Calculated properties

compound; symmetry; functional; remark; result
ScFe4P2; P42/mnm; r²SCAN; -; "unit cell volume 182.6 Å³; number of formula units Z 2"
Cl5KMgMn; C2/c, #15; r2SCAN+U+rVV10; -; "unit cell volume (32 atoms) 827.2 Å³; volume per atom 25.85 Å³"
F5SrY; C2/c, #15; r²SCAN; -; "unit cell volume 380.2 Å³; number of atoms in the cell 28"
NaLu3MnF12; P3; r²SCAN; -; "unit cell volume 202.0 Å³; number of formula units Z 1"
CInMn3; Pm-3m, #221; GGA-PBEsol; -; unit cell volume (5 atoms) 57.51 Å³
F3NaTa; Imma, #74; N12; doubtful: the cells may be in different spin or electronic states, so their differences needn't come from the stated change; "unit cell volume 241.2 Å³; number of formula units Z 4; volume per atom 12.06 Å³"
ILuPTl; R3m, #160; rev-vdW-DF2; -; "unit cell volume (hexagonal axes, Z = 3) 365.6 Å³; volume per atom 30.46 Å³"
Mo2S2Te4W; P3m1, #156; r2SCAN+D3(BJ); -; unit cell volume (Z = 1) 209.7 Å³
AgBiO2; P21/m, #11; GGA-PBEsol; -; "unit cell volume 140.0 Å³; number of atoms in the cell 8; volume per atom 17.50 Å³"
beryl (Al2Be3O18Si6); -; optB86b-vdW; -; "unit cell volume 690.2 Å³; number of formula units Z 2"
Na2O; Fm-3m, #225; PET-OMATPES (a learned potential that was trained on r2SCAN), at its own relaxed structure and not DFT's; -; unit cell volume (Z = 4) 164.6 Å³
Cu5O4Sc; Pc, #7; r²SCAN; -; unit cell volume (Z = 8) 920.8 Å³
LaPd2Sb; Fm-3m, #225; MACE-MPA-0 (machine-learned potential); -; unit cell volume (16 atoms) 347.6 Å³
Cs4F12MnNi3; R-3m, #166; PET-OMat-S (machine-learned potential); -; unit cell volume (hexagonal axes, 60 atoms) 1013 Å³
BaSb; P-6m2, #187; GGA-PBEsol; -; unit cell volume (Z = 2) 165.9 Å³
YScO3; P3m1; MACE-MPA-0+D3(BJ) (machine-learned potential); -; "unit cell volume 61.89 Å³; number of formula units Z 1"
Bi3BrTe; R3m, #160; rev-vdW-DF2; -; unit cell volume (hexagonal axes, 15 atoms) 535.2 Å³
K2CeEr2S6; C2/m; r2SCAN+rVV10; -; unit cell volume (22 atoms) 605.9 Å³
Ge4Pt3; C2/m, #12; GGA-PBEsol; -; "unit cell volume 244.5 Å³; number of atoms in the cell 14"
Hf2Ti4C3S3; C2/c; r²SCAN; -; "unit cell volume (48 atoms) 639.8 Å³; volume per atom 13.33 Å³"
NaNi2O3Tl; P212121, #19; PBE+U; -; "unit cell volume 380.8 Å³; number of atoms in the cell 28; volume per atom 13.60 Å³"
ilmenite-type MgO3Sn; R-3, #148; MACE-MPA-0 (machine-learned potential); -; unit cell volume (hexagonal axes, Z = 6) 351.0 Å³
CrCuSrTe3; Cmcm, #63; r2SCAN+rVV10; -; unit cell volume (Z = 4) 619.2 Å³
Ga2O5Si; Pnma, #62; r²SCAN; -; "unit cell volume (32 atoms) 360.0 Å³; volume per atom 11.25 Å³"
HfI3; P-62m; HSE; -; unit cell volume (Z = 2) 367.0 Å³
BiKO6SrW; P42/nnm, #134; r²SCAN; -; "unit cell volume (Z = 4) 586.4 Å³; volume per atom 14.66 Å³"
LaNi4Rh; Cmmm, #65; r²SCAN; -; "unit cell volume 176.2 Å³; number of atoms in the cell 12"
ClO2Rb; Cmcm, #63; GGA-PBEsol; -; "unit cell volume 319.2 Å³; number of formula units Z 4; volume per atom 19.95 Å³"
Br3CsHg; Pm-3m, #221; PBE+D3(BJ); -; "unit cell volume 177.1 Å³; number of atoms in the cell 5; volume per atom 35.42 Å³"
Al2O3; Pna21; r²SCAN; -; unit cell volume (Z = 8) 359.2 Å³
CdZn3Be4Se8; Pm; r²SCAN; -; unit cell volume (16 atoms) 327.7 Å³
Au2Ga2MgSn; P42/nnm, #134; r²SCAN; -; "unit cell volume 248.6 Å³; number of formula units Z 2; volume per atom 20.72 Å³"